{"compound": "BaSr3Sn2O8", "space_group": "Amm2, #38", "method": "SevenNet-0 (machine-learned potential)", "volume of the conventional unit cell (28 atoms) [Å³]": 443.3}
{"compound": "Pd2Au2AgCu2", "space_group": "C2/m", "method": "PET-OMat-S (machine-learned potential)", "volume of the conventional unit cell (14 atoms) [Å³]": 216.0, "volume per atom [Å³]": 15.43}
{"compound": "hcp zirconium", "method": "CHGNet 0.3.0 (machine-learned potential)", "cell volume V (2 atoms) [Å³]": 46.91}
{"compound": "Mg6GaAl3O12", "space_group": "Cm, #8", "method": "PBE", "unit-cell volume (44 atoms) [Å³]": 482.3}
{"compound": "Y2Ni2Ga7Ge", "space_group": "Amm2, #38", "method": "r2SCAN", "unit cell volume (Z = 2) [Å³]": 405.4}
{"compound": "rock-salt aluminium nitride", "method": "PET-OMat-S (machine-learned potential)", "unit cell volume (Z = 4) [Å³]": 67.34}
{"compound": "MnNiTi2O6", "space_group": "R3, #146", "method": "MACE-MPA-0 (machine-learned potential)", "remark": "not the ground state", "volume of the conventional unit cell (hexagonal axes, 30 atoms) [Å³]": 329.3}
{"compound": "vanadium digermanide", "space_group": "I4/mmm, #139", "method": "HSE06", "cell volume V [Å³]": 85.55, "number of formula units Z": 2}